Calculated properties

crystal & symmetry & method & total magnetic moment per formula unit [μB] \\
\hline
Am4NiCu3 & Pm, monoclinic & r²SCAN & 28.8 \\